r²SCAN, harmonic, at constant volume gives Ta2Te2S (P2_1/m) a harmonic heat capacity at 298 K by r2SCAN of 117.0 J/(mol K).

r²SCAN, harmonic, at constant volume gives KMn3 (P6_3/mmc) a harmonic heat capacity at 298 K by r2SCAN of 96.8 J/(mol K).

r²SCAN, harmonic, at constant volume predicts that Ba5Hf12N18 (P-31m) has a harmonic heat capacity at 298 K by r2SCAN of 700 J/(mol K).

r²SCAN, harmonic, at constant volume predicts that Nb3Zn3N (Fd-3m) has a harmonic heat capacity at 298 K by r2SCAN of 155.4 J/(mol K).